Simulation summary

compound, space group, system, method, surface ionization energy [eV]
monoclinic SnGa4O8, C2/m, "(20-1) facet, outermost layer O, subsurface Ga, from the bulk band edges", DFT (r2SCAN), 9.0
orthorhombic tin(II) tungstate, -, "(100) facet, outermost layer 2 O, subsurface 2 O and W, from the bulk band edges", hybrid DFT (HSE06), 6.2